DFT results

compound & space group & theory & result \\
\hline
LaIBr2 & P21/m & r2SCAN+rVV10 & lowest optical phonon frequency 66 cm⁻¹; frequency of the highest phonon mode 177 cm⁻¹ \\
rhombohedral CaUO$_4$ & - & r2SCAN+rVV10 & lowest optical phonon frequency 165 cm⁻¹; frequency of the highest optical mode at the Γ point (LO–TO splitting included) 760 cm⁻¹; total bandwidth of hyperbolic dispersion 449 cm⁻¹; frequency of the softest polar mode 165 cm⁻¹ \\
Hf$_3$Cl$_{10}$ & P-1, #2 & r2SCAN+rVV10 & lowest optical phonon frequency 49 cm⁻¹; frequency of the highest optical mode at the Γ point (LO–TO splitting included) 375 cm⁻¹ \\
Pb2BrCl3 & R3m & r2SCAN+rVV10 & lowest optical phonon frequency 31 cm⁻¹; frequency of the highest phonon mode 198 cm⁻¹ \\
CaY5Cu2Zn2 & P4/mmm & r²SCAN & lowest optical phonon frequency 36 cm⁻¹; maximum phonon frequency ω$_{max}$ at the Gamma point (no NAC) 163 cm⁻¹; frequency of Ca vibrating in phase with its periodic images 105 cm⁻¹ \\
NaBe4P3 & P-3m1 & r2SCAN+rVV10 & lowest optical phonon frequency 103 cm⁻¹; frequency of the highest optical mode at the Γ point (LO–TO splitting included) 743 cm⁻¹; frequency of Na vibrating in phase with its periodic images 175 cm⁻¹ \\
Li$_2$BeSe$_2$ & P-4m2, #115 & r2SCAN+rVV10 & lowest optical phonon frequency 116 cm⁻¹; frequency of the highest optical mode at the Γ point (LO–TO splitting included) 578 cm⁻¹; total bandwidth of hyperbolic dispersion 207 cm⁻¹ \\